the nickel tin antimonide Ni12SnSb3 [P4/mmm, #123] was studied in DFT-r2SCAN, where its calculated band gap equals 0.00 eV.

Within DFT-r2SCAN, Ti3RhAl2N [Fd-3m] is found to have a shear modulus of 114 GPa, a Young's modulus of 283 GPa, a Poisson ratio of 0.24, a density of 5.54 g/cm³, a hydrostatic bulk modulus of 185 GPa and a universal anisotropy index of 0.02.

NaMoSi2O6 [C2/c, #15] was studied in r²SCAN+U shifted to the HSE06 gap, where its refractive index at 589 nm (at 41° from a) equals 1.81, its refractive index at 589 nm (at 6° from b) equals 1.82 and its refractive index at 589 nm (at 49° from c) equals 1.87.

Within r²SCAN+U, the potassium cobalt fluoride K3Co2F7 [C2, #5] is found to have a rms displacement at 298 K (F, a) of 0.122 Å, a rms displacement at 298 K (F, b) of 0.129 Å and a rms displacement at 298 K (F, c) of 0.129 Å.

The (011) surface of YAgZrS4 [Imma] (ending in half a plane of Y over Ag, from the bulk band edges) was studied in DFT-r2SCAN, where its surface electron affinity equals 3.34 eV.

the zirconium nickel antimonide Zr3Ni3Sb4 [I-43d, #220] was studied in r²SCAN + SOC (remark: The undoped crystal's own electrons and holes change the coefficient by 10 μV/K or more up to 10¹⁹ per cm³ at 600 K and up to 10²⁰ at 900 K, and the second set's often at heavier doping and lower temperature too. Those values, of which some even have their sign reversed, hang on the gap, and on giving electrons and holes the same relaxation time. HSE06 gives these bands a gap of 0.55 eV), where its undoped carriers of each sign (300 K) equals 4.6e+15 per cm³, its undoped carriers of each sign (600 K) equals 1.7e+18 per cm³ and its undoped carriers of each sign (900 K) equals 1.7e+19 per cm³.

intermetallic AgCu5 [P4/mmm, #123] (-0.75% uniaxial strain parallel to [110]) was studied in EAM (force field) (remark: without LO-TO splitting), where its highest zone-center phonon equals 254 cm-1.

a rhombohedral Ba3W2O9(11-23)/cubic K2Se(110) heterostructure was studied in r²SCAN+rVV10 with HSE06 band edges, where its valence offset (film less substrate) equals -2.27 eV and its conduction offset (film less substrate) equals -0.30 eV.